Calculations on Ti3Ni2RhGa3 in P-62m with DFT (r2SCAN) yield an elastic constant (C11) of 284 GPa, an elastic constant (C12) of 113 GPa, an elastic constant (C13) of 131 GPa, an elastic constant (C33) of 194 GPa and an elastic constant (C44) of 80.7 GPa.
Calculations on Y4SbPSe2 in P2/m with r²SCAN+rVV10 yield an elastic constant (C44) of 68.0 GPa, an elastic constant (C55) of 64.9 GPa, an elastic constant (C66) of 52.5 GPa, an elastic constant (C15) of -22.7 GPa, an elastic constant (C25) of 22.0 GPa and an elastic constant (C35) of 0.8 GPa.
Calculations on cubic perovskite CsHgF3 in Pm-3m with DFT (r2SCAN) yield an elastic constant (C11) of 98.1 GPa, an elastic constant (C12) of 41.3 GPa and an elastic constant (C44) of 14.5 GPa.
Calculations on TbGa3 in P63/mmc with DFT (r2SCAN) yield an elastic constant (C11) of 125 GPa, an elastic constant (C12) of 51.9 GPa, an elastic constant (C13) of 52.4 GPa, an elastic constant (C33) of 152 GPa and an elastic constant (C44) of 66.2 GPa.